Simulation summary

Within r²SCAN, Sc4GaSiO in Cmcm is found to have an electric field gradient Vzz at O of 3.84 ×10²¹ V/m², a η of the EFG at O of 0.01, a magnitude of the O quadrupole coupling constant of 2.38 MHz and a maximum oxygen nuclear quadrupole resonance (NQR) frequency of 0.714 MHz.
TiV2C in P4/nmm (double counting: fixed, bands: r2scan, kelvin: 600) was studied in r2SCAN+DMFT at 600 K with a fixed double counting, paramagnetic, where its DMFT spectral gap in the paramagnetic state equals 0.0 eV, its DMFT quasiparticle mass enhancement m*/mb equals 1.23, its γ_DMFT per f.u. equals 10.4 mJ/(mol K²), its largest long-lived local moment of the paramagnet along a single axis from dynamical mean-field theory equals 0.27 μB and its max. local √⟨m_z²⟩ (DMFT) equals 1.86 μB.